{"formula": "K2MoO2(PO4)", "sg": "Fmm2", "xc": "HSE", "calculated band gap [eV]": 3.00}
{"formula": "Cd2PaPuO8", "sg": "Cmmm, orthorhombic", "xc": "HSE", "calculated band gap [eV]": 2.53}
{"formula": "InGaTeO6", "sg": "P42nm, tetragonal", "xc": "HSE", "calculated band gap [eV]": 2.76}
{"formula": "ScCrIr2Sb2", "sg": "Pmn21, orthorhombic", "xc": "HSE", "calculated band gap [eV]": 0.00}
{"formula": "Fr2OsF6", "sg": "P-3m1, trigonal", "xc": "r²SCAN", "calculated band gap [eV]": 0.76}
{"formula": "BaPt3Ni2", "sg": "P6/mmm, hexagonal", "xc": "OFR2", "calculated band gap [eV]": 0.00}
{"formula": "SrMg5", "sg": "P63/mmc, hexagonal", "xc": "r²SCAN", "calculated band gap [eV]": 0.00}
{"formula": "RbCu3S2", "sg": "C2/m, monoclinic", "xc": "r²SCAN", "calculated band gap [eV]": 0.79}
{"formula": "gallium(III) oxide (Ga2O3)", "sg": "R3m, rhombohedral", "measured": "Ga2O3 (β): band gap 4.6 eV (bulk sample, REELS)", "xc": "HSE", "calculated band gap [eV]": 3.72}
{"formula": "rhombohedral BFO", "sg": "R3c, rhombohedral", "case": "-0.5% [0001] uniaxial strain", "xc": "HSE", "calculated band gap [eV]": 3.50}
{"formula": "Ag3Cu3Cd3Sb4S12", "sg": "R3, rhombohedral", "xc": "HSE", "calculated band gap [eV]": 1.58}
{"formula": "potassium trisulfide (K2S3)", "sg": "Cmc21, orthorhombic", "case": "+2.4% [100] uniaxial strain", "xc": "HSE12", "calculated band gap [eV]": 2.75}
{"formula": "Mg2EuAs2", "sg": "P-3m1, trigonal", "case": "-1.5% isotropic strain within the (0001) plane", "xc": "HSE", "remark": "doubtful", "calculated band gap [eV]": 1.08}
{"formula": "BaPrSn2S6", "sg": "Pmc21", "xc": "HSE", "remark": "4f levels left out", "calculated band gap [eV]": 0.97}
{"formula": "Mg30FeCrO32", "sg": "Pmmm, orthorhombic", "xc": "HSE", "calculated band gap [eV]": 2.80}
{"formula": "Cd2SeO", "sg": "P-4m2, tetragonal", "xc": "GGA-PBEsol", "calculated band gap [eV]": 0.00}
{"formula": "BaCoAs2", "sg": "Fmm2, orthorhombic", "xc": "r²SCAN", "calculated band gap [eV]": 0.00}
{"formula": "TiTaSbO6", "sg": "P-1", "xc": "HSE", "calculated band gap [eV]": 3.68}
{"formula": "Sm2Cr2Fe15", "sg": "R-3m, rhombohedral", "xc": "r²SCAN", "remark": "4f levels left out", "calculated band gap [eV]": 0.00}
{"formula": "Sb2SiTe4", "sg": "R-3m", "xc": "HSE", "calculated band gap [eV]": 0.39}
{"formula": "Ni2WSe4", "sg": "I-42m, tetragonal", "xc": "HSE", "calculated band gap [eV]": 1.52}
{"formula": "Ba2NdV3O11", "sg": "P21/c, monoclinic", "xc": "HSE", "remark": "4f levels left out", "calculated band gap [eV]": 5.23}
{"formula": "SrSb6S8I4", "sg": "P-1, triclinic", "xc": "r2SCAN+rVV10", "calculated band gap [eV]": 1.81}
{"formula": "Sr3(BO3)P", "sg": "P63/mmc, hexagonal", "xc": "HSE", "calculated band gap [eV]": 2.95}
{"formula": "Ti6Nb2Al", "sg": "C2/m, monoclinic", "xc": "r²SCAN", "calculated band gap [eV]": 0.00}
{"formula": "Tl2TaCl4F2", "sg": "C2/m, monoclinic", "xc": "HSE", "calculated band gap [eV]": 2.16}
{"formula": "TiInBr6", "sg": "R-3, rhombohedral", "xc": "GGA-PBEsol", "calculated band gap [eV]": 0.00}
{"formula": "RuRh3", "sg": "Pmmm, orthorhombic", "xc": "r²SCAN", "calculated band gap [eV]": 0.00}
{"formula": "RbKTeO3", "sg": "P-3, trigonal", "xc": "HSE", "calculated band gap [eV]": 4.75}
{"formula": "RaBi2O6", "sg": "P-31m, trigonal", "xc": "HSE", "calculated band gap [eV]": 2.65}
{"formula": "Mn4Al3", "sg": "C2/m, monoclinic", "xc": "r²SCAN", "calculated band gap [eV]": 0.00}
{"formula": "SbICl4", "sg": "P1, triclinic", "xc": "r2SCAN+rVV10", "calculated band gap [eV]": 1.04}